Simulation summary

Formula	Space group	Theory	Result
TiWRu3CoNi2	P-4m2	r2SCAN	unit cell volume (8 atoms) 102.4 Å³
barium zirconium borate	R-3	HSE06	unit cell volume (hexagonal axes) 395.7 Å³; number of atoms in the cell 30; volume per atom 13.19 Å³
LaNiGa6	P4/mmm	r2SCAN	unit cell volume (8 atoms) 143.8 Å³
Zr6Fe16Si7	I4/mmm	r2SCAN	unit cell volume 790.0 Å³; number of atoms in the cell 58; volume per atom 13.62 Å³
TaPtSe4	P2/m	PBE+D3(BJ)	unit cell volume (Z = 1) 130.2 Å³; volume per atom 21.70 Å³
Sr3Fe3O8	Cm	r2SCAN	unit cell volume 349.4 Å³; number of atoms in the cell 28; volume per atom 12.48 Å³
Hg6Cu	R-3m	PET-MAD-S 1.6 (machine-learned potential)	unit cell volume (hexagonal axes, 21 atoms) 485.4 Å³; volume per atom 23.11 Å³
AlB2-type niobium diboride	P6/mmm	r2SCAN	unit cell volume (Z = 1) 27.69 Å³; volume per atom 9.230 Å³
SrLa2SnO6	R3	SCAN+rVV10	unit cell volume (hexagonal axes, 30 atoms) 465.8 Å³
CsGd3CCl6	C2/m	r2SCAN+rVV10	unit cell volume (Z = 4) 1164 Å³
In2AlP2Sb	P-3m1	r2SCAN	unit cell volume 128.9 Å³; number of formula units Z 1
Nb4WB6	Cmmm	r2SCAN	unit cell volume 233.8 Å³; number of formula units Z 2; volume per atom 10.63 Å³
GdZn2CoN16H32Cl8	P2/m	r2SCAN+rVV10	unit cell volume (60 atoms) 576.6 Å³
Ta4Ir5Sb5	I-4	MACE-MPA-0+D3(BJ) (machine-learned potential)	unit cell volume (Z = 2) 578.9 Å³
CsMg4P3	P4/mmm	HSEsol	unit cell volume (8 atoms) 196.4 Å³
Y4RuIr	C2/c	r2SCAN	unit cell volume (Z = 4) 603.4 Å³
TiWSi4	F222	rev-vdW-DF2	unit cell volume (24 atoms) 335.1 Å³
In2AsAlN4	I-4	PBEsol	unit cell volume 224.8 Å³; number of formula units Z 2; volume per atom 14.05 Å³
MgZnPt6	Fm-3m	r2SCAN	unit cell volume 478.8 Å³; number of atoms in the cell 32
SrEuPt2Ge6	Amm2	r2SCAN	unit cell volume 407.2 Å³; number of atoms in the cell 20
TaPt6Al	P4/mmm	AM05	unit cell volume 119.4 Å³; number of atoms in the cell 8
BaZnAsF	P4/nmm	PET-MAD-S 1.6+D3(BJ) (machine-learned potential)	unit cell volume (Z = 2) 168.5 Å³; volume per atom 21.07 Å³
Zn2GeSiSb3As	P1	HSE06	unit cell volume (8 atoms) 212.4 Å³; volume per atom 26.55 Å³
Ni2Pd13	P-1	r2SCAN	unit cell volume (15 atoms) 217.9 Å³